Computed values

Ca2CoPt4Ge3 [P-4m2] by r2SCAN => absolute value of the spin moment μ_S at the Co site (SOC included) 2.07 μ_B, net spin magnetic moment including spin–orbit interaction 0.00 μB per formula unit
Na2NpO4 [Pbam] by r2SCAN => absolute value of the spin moment μ_S at the Np site (SOC included) 0.83 μ_B